Simulation summary

CaYIn2 [Fm-3m]
functional: r2SCAN
intensity reflection coefficient at 450 nm: 65 %
intensity reflection coefficient at 550 nm: 62 %
intensity reflection coefficient at 633 nm: 56 %
intensity reflection coefficient at 650 nm: 54 %